DFT results

[r²SCAN] SrPtGe2Si in I4mm: conventional cell volume = 198.2 Å³, number of formula units Z = 2, volume per atom = 19.82 Å³
[PET-MAD-S 1.6 (machine-learned potential)] CaPbTe₂ in P4/mmm, No. 123: unit cell volume (4 atoms) = 135.0 Å³, volume per atom = 33.76 Å³
[PET-OMat-S (machine-learned potential)] chalcopyrite magnesium silicon phosphide: unit cell volume (16 atoms) = 338.8 Å³
[r²SCAN] Na₄SnO₃ in Cc, No. 9: volume of the unit cell = 528.6 Å³, number of atoms in the cell = 32